DFT-PBE predicts that ZrZn2Ga (space group P4/mmm) has a volume of the unit cell of 67.40 Å³ and a number of atoms in the cell of 4.
DFT-r2SCAN gives BaFeCoP2 (space group I-4m2) a unit cell volume (Z = 2) of 176.2 Å³.
r2SCAN+U predicts that CCTO (calcium copper titanium oxide) has a cell volume V (40 atoms) of 405.2 Å³ and a volume per atom of 10.13 Å³.
r2SCAN+SOC predicts that La2Y2BiSb (space group Imma) has a unit-cell volume of 769.1 Å³ and a number of atoms in the cell of 24.
rev-vdW-DF2 predicts that In4Se3 (tetraindium triselenide) (space group Pnnm) has a cell volume V (28 atoms) of 788.8 Å³.
DFT-PBEsol gives MoCuO4 (space group Cmmm) (remark: doubtful) a cell volume of 132.6 Å³ and a number of atoms in the cell of 12.
DFT (LDA) predicts that PdNiIn2 (space group Fm-3m) has a volume of the unit cell (Z = 4) of 250.8 Å³ and a volume per atom of 15.67 Å³.
r2SCAN+D4 predicts that ordered Mg0.4Cd0.6S (space group I-4m2) has a cell volume (20 atoms) of 479.9 Å³ and a volume per atom of 23.99 Å³.